r²SCAN+rVV10 gives beta-PbO a magnetic moment of 0.00 μB/formula unit.
r²SCAN+rVV10 gives rhombohedral HoKO2 [R-3m] (remark: 4f moments left out) a magnetic moment of 0.00 μB/formula unit.
DFT (r2SCAN) predicts that colquiriite-type CoCaLiF6 has a magnetic moment of 0.00 μB/formula unit.
DFT (r2SCAN) predicts that cubic Al2IrOs3Ta2 [Pn-3m] has a magnetic moment of 0.74 μB/formula unit.
DFT (r2SCAN) predicts that trigonal HfLi2N2 [P-3m1] has a magnetic moment of 0.00 μB/formula unit.
DFT (LDA) predicts that monoclinic IrCs4O4 [C2/m] (remark: doubtful: the smearing may have much effect on the result; other calculations of this phase find no net moment) has a magnetic moment of 2.47 μB/formula unit.
DFT (r2SCAN) gives tetragonal Pd2Gd4LiSb [I4/mcm] a magnetic moment of 0.00 μB/formula unit.
r²SCAN+rVV10 predicts that trigonal Au3YP2 [P-3m1] has a magnetic moment of 0.00 μB/formula unit.